Computed values

Q: What does AM05 give for Pt3Cu (Cmmm)?
A: The unit cell volume is 112.9 Å³ and the number of formula units Z is 2.

Task: estimate the MACE-MPA-0+D3(BJ) (machine-learned potential) result for In3GaTeSe3 (P3m1).
Answer: unit cell volume 239.6 Å³ and number of formula units Z 1

Task: estimate the N12 result for tetragonal Zr2PdGe (No. 123).
Answer: unit cell volume (Z = 1) 71.70 Å³ and volume per atom 17.93 Å³

Task: estimate the r2SCAN+rVV10 result for tetragonal Mn2P (No. 129).
Answer: unit cell volume (6 atoms) 75.48 Å³

Q: What does r2SCAN meta-GGA give for PtCuSb (F-43m)?
A: The unit cell volume (12 atoms) is 226.4 Å³ and the volume per atom is 18.87 Å³.

Q: What does DFT (PBEsol) give for tetragonal La6ZnPbC2 (No. 123)?
A: The unit cell volume (Z = 1) is 271.3 Å³ and the volume per atom is 27.13 Å³.

Task: estimate the vdW-DF3-opt2 result for cubic CuAl2O4 (No. 227).
Answer: unit cell volume 534.2 Å³ and number of formula units Z 8

Q: What does r2SCAN+rVV10 give for tetragonal AgHgCd (No. 107)?
A: The unit cell volume is 118.0 Å³ and the number of formula units Z is 2.

Q: What does r2SCAN meta-GGA give for HfNb3C2N2 (P-6m2)?
A: The unit cell volume (8 atoms) is 89.34 Å³.

Q: What does DFT (PBEsol) give for orthorhombic CaSe2 (No. 63)?
A: The unit cell volume is 309.0 Å³, the number of atoms in the cell is 12 and the volume per atom is 25.75 Å³.

Q: What does revPBE give for rhombohedral Li2VNbO6 (No. 146)?
A: The unit cell volume (hexagonal axes, 30 atoms) is 322.1 Å³ and the volume per atom is 10.74 Å³.

Q: What does MACE-MPA-0+D3(BJ) (machine-learned potential) give for monoclinic GaAl2BAs4 (No. 6)?
A: The unit cell volume is 164.4 Å³ and the number of formula units Z is 1.

Task: estimate the r2SCAN meta-GGA result for tetragonal Sn3O4 (No. 135).
Answer: unit cell volume (Z = 4) 468.7 Å³

Q: What does HSE06 hybrid DFT give for tetragonal La3Zn2 (No. 139)?
A: The unit cell volume is 295.5 Å³ and the number of atoms in the cell is 10.

Q: What does r2SCAN meta-GGA give for hexagonal BaCdOTe (No. 186)?
A: The unit cell volume (8 atoms) is 227.7 Å³.

Task: estimate the DFT (PBEsol) result for cubic MoAl2 (No. 225).
Answer: unit cell volume 218.1 Å³ and number of formula units Z 4

Q: What does r2SCAN+U give for monoclinic LiTl2Cr3F12 (No. 5)?
A: The unit cell volume is 534.6 Å³ and the number of formula units Z is 2.

Task: estimate the DFT-LDA result for wurtzite AlN.
Answer: unit cell volume (Z = 2) 41.08 Å³ and volume per atom 10.27 Å³

Q: What does HSE06 hybrid DFT give for Zr6MnIn2 (P-62m)?
A: The unit cell volume is 193.9 Å³, the number of formula units Z is 1 and the volume per atom is 21.55 Å³.

Task: estimate the MACE-MPA-0+D3(BJ) (machine-learned potential) result for hexagonal Na3Sr3AsPSb (No. 174).
Answer: unit cell volume 241.6 Å³ and number of formula units Z 1

Task: estimate the RPBE result for hydrophilite (CaCl2).
Answer: unit cell volume (6 atoms) 185.3 Å³

Task: estimate the r2SCAN+rVV10 result for SnHgSeTe (Pmc21).
Answer: unit cell volume 223.0 Å³ and number of formula units Z 2

Task: estimate the GAM result for Ta3NbCo4Si4 (P-43m).
Answer: unit cell volume 173.0 Å³ and number of formula units Z 1

Task: estimate the DFT (PBE) result for tetragonal KFeS2 (No. 119).
Answer: unit cell volume (8 atoms) 180.6 Å³

Q: What does DFT (PBEsol) give for hexagonal SnCN2 (No. 194)?
A: The unit cell volume is 128.8 Å³ and the number of atoms in the cell is 8.

Q: What does PET-OMat-S (machine-learned potential) give for triclinic In5SnSbAs2Te (No. 1)?
A: The unit cell volume (10 atoms) is 341.6 Å³.

Q: What does MACE-MPA-0 (machine-learned potential) give for monoclinic AuGeTe4 (No. 12)?
A: The unit cell volume is 338.6 Å³ and the number of formula units Z is 2.

Task: estimate the PET-OMat-S (machine-learned potential) result for tetragonal NiZn3 (No. 139).
Answer: unit cell volume (8 atoms) 105.1 Å³ and volume per atom 13.14 Å³

Task: estimate the DFT (PBEsol) result for trigonal AlGa2N3 (No. 156).
Answer: unit cell volume 66.41 Å³ and number of atoms in the cell 6

Q: What does r2SCAN meta-GGA give for orthorhombic TaSi (No. 67)?
A: The unit cell volume (40 atoms) is 615.2 Å³ and the volume per atom is 15.38 Å³.

Task: estimate the r2SCANh result for alpha-Cu3V2O8.
Answer: unit cell volume (Z = 1) 154.7 Å³

Task: estimate the PET-MAD-S 1.6 (machine-learned potential) result for CuAu-type CuInS2.
Answer: unit cell volume (4 atoms) 84.82 Å³